Computed values

compound & space group & method & result \\
\hline
Er$_4$Ni$_2$InGe$_4$ & C2/m & DFT-r2SCAN & highest phonon energy 32 meV \\
NbMo2Fe9 & R-3m & DFT-r2SCAN & plasma frequency 2.75 eV; rms Fermi velocity 2.16 ×10⁵ m/s; resistivity times mean free path 15.4 ×10⁻¹⁶ Ω m²; lowest plasma frequency 2.73 eV; highest plasma frequency 2.76 eV; resistivity times mean free path along best axis 15.3 ×10⁻¹⁶ Ω m² \\
RaAgSF & P4/nmm & HISS & lowest optical phonon at the zone centre (negative if imaginary) 46.00 cm⁻¹ \\
MgIn$_2$Se$_2$S$_2$ & R$\bar{3}$m & r2SCAN+rVV10 & mean Bader basin volume (Mg) 6.0 Å³; mean Bader basin volume (In) 20.0 Å³; mean Bader basin volume (Se) 34.4 Å³; mean Bader basin volume (S) 32.0 Å³ \\